K2MgGeSe4 (I-42m, No. 121), (110) plane strained biaxially by +2.4%
functional: r²SCAN
V/N: 28.0 Å³ per atom